Simulation summary

| crystal | symmetry | system | theory | remark | result |
|---|---|---|---|---|---|
| InZn$_{4}$Pd$_{3}$La$_{2}$ | P$\bar{4}$m2 | - | r2SCAN meta-GGA | - | ε$_{2}$^inter(0.5 eV) 93; ε$_{2}$^inter(0.75 eV) 56; ε$_{2}$^inter(1 eV) 37; ε$_{2}$^inter(1.25 eV) 28; ε$_{2}$^inter(1.5 eV) 19; ε$_{2}$^inter(2 eV) 12 |
| Zn$_{3}$Pt$_{4}$Sr$_{2}$Ge | P$\bar{4}$m2 | - | r2SCAN meta-GGA | - | magnitude of the Ge quadrupole coupling constant 7.22 MHz; Ge NQR frequency ν$_{NQR}$ (highest line) 1.20 MHz |
| ZnPdLa | Pnma | - | r2SCAN+SOC | - | density of electronic states g(E) within roughly 0.4 eV on either side of the Fermi level 0.639 states/eV per atom |
| MgH$_{6}$S$_{4}$O$_{16}$ | P2$_{1}$/c | (001)-oriented surface, top layer O, then HO (out of HO$_{2}$), H (out of HO$_{2}$), O, O, half a layer of S, HO, 2 O (out of HO$_{2}$), O (out of HO$_{2}$) and Mg, from the bulk band edges | r2SCAN+rVV10 | - | conduction band minimum below the vacuum level 1.7 eV |
| Al$_{4}$Pd$_{5}$Ta | P4/mmm | (101)-oriented surface, 8.7 Å film | DFT (PBEsol) | - | γ$_{surf}$ 2.0 J m-2 |
| Rh$_{6}$Fe$_{2}$B | Fm$\bar{3}$m | - | r2SCAN meta-GGA | - | theoretical E$_{g}$ 0.0 eV |
| Sc$_{3}$Mn$_{3}$S$_{8}$ | C2/m | - | r2SCAN meta-GGA | - | conduction-band effective mass 2.00 m_e |
| ordered PbS$_{0.25}$Se$_{0.75}$ | Imm2 | - | HSE06 hybrid DFT | - | theoretical largest spacing between adjacent energy levels near the Fermi level 0.617 eV; theoretical energy gap between occupied and unoccupied states 0.617 eV |
| γ-TaON | - | Co$_{Ta}$ center, site 4i at 0.19 0 0.8 | r2SCAN with HSE06 band edges | - | E(−/2−) - E$_{VBM}$ 1.52 eV; E$_{CBM}$ - E(−/2−) 1.85 eV; E(2−/3−) - E$_{VBM}$ 2.04 eV; E$_{CBM}$ - E(2−/3−) 1.34 eV; E(3−/4−) - E$_{VBM}$ 3.30 eV; E$_{CBM}$ - E(3−/4−) 0.08 eV |
| amorphous silicon-nitrogen-oxygen (47 at.% Si, 43 at.% N and 10 at.% O, density 2.877 g/cm³) | - | - | r2SCAN+rVV10 | a learned potential made the glass; this method failed its lab check; its conductivities tend to be low | harmonic (Allen-Feldman) thermal conductivity at 100 K 0.470 W/(m K); harmonic (Allen-Feldman) thermal conductivity at 150 K 0.742 W/(m K); harmonic (Allen-Feldman) thermal conductivity at 200 K 0.945 W/(m K); harmonic (Allen-Feldman) thermal conductivity at 250 K 1.09 W/(m K); harmonic (Allen-Feldman) thermal conductivity at 400 K 1.34 W/(m K); harmonic (Allen-Feldman) thermal conductivity at 500 K 1.42 W/(m K) |
| MoZr$_{2}$Si$_{2}$ | P4/mbm | - | r2SCAN meta-GGA | - | formation energy from the elements -0.8 eV/atom |
| Sr4Sn4O11 | P1 | - | HSE06 hybrid DFT | - | theoretical E$_{g}$ 2.0 eV |